DFT results

| Compound | Space group | System | Theory | Result |
|---|---|---|---|---|
| LaLu2Cu | P4mm | - | HSE06 hybrid DFT | density of states within about 0.2 eV of the Fermi energy 1.104 states/eV per atom; Fermi-surface average of vF 2.701 10⁵ m/s |
| VMnFeSn | F-43m | on the lattice of TaMnFeSn | DFT (PBEsol) | density of states within about 0.2 eV of the Fermi energy 0.321 states/eV per atom; Fermi-surface average of vF 1.865 10⁵ m/s; largest local spin magnetic moment μ_spin 0.001 μB |
| Ta4GaC2P | P-6m2 | - | HSEsol | density of states within about 0.2 eV of the Fermi energy 0.269 states/eV per atom |
| Ba2SrMg | P4/mmm | - | WC | density of states within about 0.2 eV of the Fermi energy 1.251 states/eV per atom; Fermi-surface average of vF 2.441 10⁵ m/s |
| Sc3TeSe(010) | P21/m | 7.8 Å thin film | r2SCAN meta-GGA | density of states within about 0.2 eV of the Fermi energy 1.014 states/eV per atom |
| Ta5Nb | P-3m1 | uniaxial [0001] strain of -0.75% | vdW-DF3-opt1 | density of states within about 0.2 eV of the Fermi energy 1.312 states/eV per atom |
| blue gold (AuIn2) | - | uniaxial [111] strain of +0.8% | HISS | density of states within about 0.2 eV of the Fermi energy 0.290 states/eV per atom; Fermi-surface average of vF 14.20 10⁵ m/s; total energy per atom referenced to zero strain 0.556 meV per atom; uniaxial tensile stress (negative in compression) 0.786 GPa |
| Mo5Cr | C2/m | -0.5% uniaxial strain along [010] | OFR2 | density of states within about 0.2 eV of the Fermi energy 0.623 states/eV per atom |
| CrZrTaC3 | Imm2 | (010) surface, 6.7 Å film | WC | density of states within about 0.2 eV of the Fermi energy 0.542 states/eV per atom; spin polarization P close to the Fermi level 50.64 %; largest local spin magnetic moment μ_spin 2.183 μB |
| NbSn2S2Se4 | C2/m | - | r²SCAN+rVV10 | density of states within about 0.2 eV of the Fermi energy 0.203 states/eV per atom |
| RhPt5Pd4 | P4/mmm | - | DFT (PBEsol) | density of states within about 0.2 eV of the Fermi energy 1.814 states/eV per atom |
| Ti2SbBi | R-3m | - | optB88-vdW | density of states within about 0.2 eV of the Fermi energy 0.943 states/eV per atom; Fermi-surface average of vF 2.233 10⁵ m/s |